Computed values

| Formula | Symmetry | Functional | Result |
|---|---|---|---|
| TiInCuTe₃ | Cmcm | r2SCAN+rVV10 | unit cell volume (24 atoms) 606.5 Å³; volume per atom 25.27 Å³ |
| Na2Pt | Fm-3m | PET-MAD-S 1.6+D3(BJ) (machine-learned potential) | volume of the unit cell 294.2 Å³; number of formula units Z 4 |
| AgLuSe₂ | R3̄m | r2SCAN | cell volume (hexagonal axes, 12 atoms) 347.9 Å³ |
| Ti₂Na₂As₂O | I4/mmm | rev-vdW-DF2 | volume of the conventional unit cell (Z = 2) 249.3 Å³; volume per atom 17.81 Å³ |
| WNiCaSrO₆ | Pc | r2SCAN+U | unit cell volume (20 atoms) 238.6 Å³ |
| CuC₆ | P6/mmm | GFN1-xTB (tight binding) | unit cell volume 65.63 Å³; number of atoms in the cell 7 |
| thorutite (thorium titanate) | - | PBE | volume of the unit cell (Z = 2) 236.2 Å³ |
| AuCuNa | Imma | r2SCAN+rVV10 | unit cell volume (Z = 4) 205.4 Å³; volume per atom 17.12 Å³ |
| Ni₂Rh₄Ti₂B | I4/mmm | PBEsol | unit cell volume (18 atoms) 223.9 Å³ |
| Mn₅SiB₂ | I4/mcm | PBE | unit cell volume 317.1 Å³; number of formula units Z 4 |
| Ni₆Pd₂Fe | C2/m | PBEsol | cell volume (Z = 2) 207.3 Å³ |
| ZrHS | P4/nmm | r2SCAN | cell volume 86.40 Å³; number of formula units Z 2 |